Calculated properties

[r²SCAN+SOC] PtGeTe in Pmn21: formation energy = -0.4 eV per atom
[r²SCAN+rVV10 with HSE06 band edges] scheelite-structured PbWO4(101)–In(101) interface: electron barrier = 1.45 eV
[r²SCAN with HSE06 band edges] crystalline Ni3Ta on amorphous Al2O3 with 7 O/nm² between them (remark: a learned potential made the glass; doubtful): hole barrier = 3.102 eV
[r²SCAN+rVV10] Tl3LaPu2S6 in C2/m: formation energy = -1.6 eV per atom
[r2SCAN] Cd2OSe in Pnma: volume = 20 Å³ per atom
[r²SCAN+rVV10] EuPd2Bi2 in P4/nmm: electrons per atom (filled shells, Eu 5d) = 1.5, electrons per atom (filled shells, Eu 4f) = 6.9, band centre from the Fermi level (filled shells, Eu 4f) = -0.34 eV, electrons per atom (filled shells, Pd 4d) = 9.4, band centre from the Fermi level (filled shells, Pd 4d) = -3.10 eV, electrons per atom (filled shells, Bi 6s) = 1.7
[r2SCAN] LiInGe2O6 in C2/c: energy above hull = 5 meV/atom, cohesive energy = 4.80 eV/atom, density = 4.98 g/cm³
[r²SCAN+D3(BJ)-ATM] AlGaSe5 in I-4: highest zone-centre vibration of the computed cell = 386.1 cm⁻¹
[HSE06] GdCrTeO6 in P-31c: theoretical band gap = 4.5 eV
[HSE06] InGa3AlP5 in Imm2, (100)-oriented surface, 5.9 Å slab: theoretical smallest direct gap = 1.246 eV
[PBE0] β-Si3N4 in P63/m, B on Si's site next to Hf on Si's site (remark: some electrons of B_Si–Hf_Si(-2) may be the host's own): transition level above valence band (-1/-2) = 5.55 eV
[r2SCAN] PdSn in P63/mmc, at the lattice parameters of AuSn: lowest optical phonon at the zone centre (negative if imaginary) = 58.96 cm⁻¹, resistivity from phonons at 300 K (in the basal plane) = 12.91 μΩ cm, resistivity from phonons at 300 K (along c) = 31.90 μΩ cm, electron-phonon coupling constant λ = 0.695, electrons' mean free path at 300 K = 6.618 nm